Within SG4, Ta3Zr2CN4 in P3m1 (on the lattice of Ta3Nb2CN4) is found to have a DOS near EF (about ±0.2 eV) of 0.466 states/eV per atom.
Within r2SCAN, Nb₃MoAl₂B₂ in P3m1, No. 156 is found to have a DOS near EF (about ±0.2 eV) of 0.381 states/eV per atom.
B₅P₃BiSb in R3m, No. 160 was studied in r2SCAN+SOC, where its DOS near EF (about ±0.2 eV) equals 0.066 states/eV per atom.
CuAuSn in I4/mmm, No. 139 (uniaxially strained by +3.6% along [100]) was studied in PBEsol+D3(BJ), where its DOS near EF (about ±0.2 eV) equals 0.311 states/eV per atom.
Within mBEEF, Mo₂SnS₆ in P3̄m1, No. 164 (at the lattice parameters of Hf₂SnS₆) is found to have a DOS near EF (about ±0.2 eV) of 0.621 states/eV per atom, a spin polarisation in the vicinity of the Fermi level of 15.69 % and a highest spin magnetic moment among all atomic sites of 0.423 Bohr magnetons.
AlLaPt in P4/nmm was studied in rVV10, where its DOS near EF (about ±0.2 eV) equals 0.639 states/eV per atom.
palladium(II) selenide in P6₃mc, No. 186 was studied in HSE06, where its DOS near EF (about ±0.2 eV) equals 0.689 states/eV per atom and its average vF equals 5.097 10⁵ m/s.
Within r2SCAN, CaMg₂Cd₃ in P4/mmm, No. 123 is found to have a DOS near EF (about ±0.2 eV) of 0.336 states/eV per atom.
Within LDA, YSi₃ in Cmcm, No. 63 (at a pressure of 2 GPa) is found to have a DOS near EF (about ±0.2 eV) of 0.308 states/eV per atom.
Within PBEsol, LuPt₇ in Fm3̄m, No. 225 (remark: doubtful) is found to have a DOS near EF (about ±0.2 eV) of 1.005 states/eV per atom.
Within HSE06, YLaInSn in F4̄3m, No. 216 is found to have a DOS near EF (about ±0.2 eV) of 0.645 states/eV per atom and an average vF of 5.185 10⁵ m/s.
Within r2SCAN, americium oxychloride in P4/nmm, No. 129 (uniaxially strained by +2.25% along [110]) (remark: doubtful) is found to have a DOS near EF (about ±0.2 eV) of 0.662 states/eV per atom and a spin polarisation in the vicinity of the Fermi level of 100 %.
Within GAM, ordered Ta₀.₅Nb₁.₅PtSi₂ in Cm, No. 8 (at the lattice parameters of TaNb₃Ni₂Si₄) is found to have a DOS near EF (about ±0.2 eV) of 0.287 states/eV per atom.
Within BEEF-vdW, NiAu₂Zn₃ in P4/mmm, No. 123 is found to have a DOS near EF (about ±0.2 eV) of 0.362 states/eV per atom.
Within r2SCAN, Hf₂ZnC in P6₃/mmc, No. 194 is found to have a DOS near EF (about ±0.2 eV) of 0.481 states/eV per atom.
HfAg₂ in P4/nmm, No. 129 was studied in rev-vdW-DF2 (remark: doubtful), where its DOS near EF (about ±0.2 eV) equals 0.367 states/eV per atom.
HfPd6Zn in P4/mmm (-0.75% biaxial strain in the (001) plane) was studied in WC, where its DOS near EF (about ±0.2 eV) equals 0.795 states/eV per atom.
Within SOGGA, the (001) surface of Rh2Ni3 in Immm (12.8 Å film) is found to have a DOS near EF (about ±0.2 eV) of 1.843 states/eV per atom, a spin polarisation in the vicinity of the Fermi level of -32.64 % and a highest spin magnetic moment among all atomic sites of 0.768 Bohr magnetons.
Within HSE06, the (001) surface of YIrSn in Pnma (8.0 Å film) (remark: doubtful) is found to have a DOS near EF (about ±0.2 eV) of 0.479 states/eV per atom.
Within MS1, ZrTi5C4 in P3m1 is found to have a DOS near EF (about ±0.2 eV) of 0.310 states/eV per atom.
Hf₂Ga₂C in R3̄m, No. 166 was studied in r2SCAN, where its DOS near EF (about ±0.2 eV) equals 0.376 states/eV per atom.
CaNiCoC₂ in I4̄m2, No. 119 was studied in r2SCAN, where its DOS near EF (about ±0.2 eV) equals 0.628 states/eV per atom, its isotropic shear modulus μ (Hill approximation) equals 49.74 GPa, its modulus of elasticity (Hill average) equals 133.4 GPa, its C11 equals 296.4 GPa, its C12 equals 78.52 GPa and its C13 equals 79.27 GPa.
Within r2SCAN, NbIrCuAl in F-43m (on the lattice of NbCoCuAl) is found to have a DOS near EF (about ±0.2 eV) of 0.203 states/eV per atom and an average vF of 1.872 10⁵ m/s.
Within OFR2, Ni₂CuIn in P4/mmm, No. 123 is found to have a DOS near EF (about ±0.2 eV) of 0.355 states/eV per atom.